Simulation summary

When 1T-HfS₂ (P3̄m1) is calculated with PBE+D3(BJ), the conventional cell volume (Z = 1) is 64.67 Å³. We ran DFT-r2SCAN on Sc₅Ga₃ (P6₃/mcm) and found that its volume of the conventional unit cell (Z = 2) is 336.3 Å³. When GeMoO₄ (P2₁) is calculated with DFT-r2SCAN, the cell volume is 732.2 Å³ and the number of atoms in the cell is 72. When Ca₂CdP₂ (Cmc2₁) is calculated with DFT-r2SCAN, the cell volume V (Z = 4) is 475.0 Å³ and the volume per atom is 23.75 Å³. We ran DFT-r2SCAN on LiVPt₆ (P4/mmm) and found that its unit cell volume is 115.4 Å³ and its number of formula units Z is 1. When SrAg4P2 (R-3m) is calculated with DFT-HSE06, the cell volume V (hexagonal axes) is 420.0 Å³ and the number of atoms in the cell is 21. When Sr₃AsBr₃ (Pm3̄m) is calculated with LAK, the unit cell volume is 248.6 Å³, the number of formula units Z is 1 and the volume per atom is 35.52 Å³. We ran r²SCAN+D4 on ThNI (P4/nmm) and found that its volume of the conventional unit cell is 158.8 Å³, its number of atoms in the cell is 6 and its volume per atom is 26.47 Å³. When HgBe₅S₃Se₃ (P3m1) is calculated with BEEF-vdW, the cell volume is 214.6 Å³ and the number of formula units Z is 1. When FeTe (Amm2) is calculated with DFT-r2SCAN, the volume of the conventional unit cell is 172.6 Å³, the number of atoms in the cell is 8 and the volume per atom is 21.58 Å³. We ran DFT-r2SCAN on PbTl₂Se₂O₈ (R3̄m) and found that its volume of the conventional unit cell (hexagonal axes, Z = 3) is 643.2 Å³. We ran DFT-r2SCAN on Mg₂ZnAs₂ (P3m1) and found that its cell volume V (Z = 1) is 99.82 Å³. We ran DFT-r2SCAN on K₂WOCl₅ (I4mm) and found that its volume of the conventional unit cell (18 atoms) is 458.4 Å³. When Ru₆Ta₅MoNi₄ (Fmm2) is calculated with DFT-r2SCAN, the volume of the conventional unit cell (64 atoms) is 915.1 Å³. We ran r²SCAN+D3(BJ) on HfZrS₃Se (Pm) and found that its conventional cell volume (6 atoms) is 140.0 Å³ and its volume per atom is 23.34 Å³. We ran GFN1-xTB (tight binding) on Ag2I3 (R-3c) and found that its unit cell volume (hexagonal axes, 30 atoms) is 968.8 Å³ and its volume per atom is 32.29 Å³.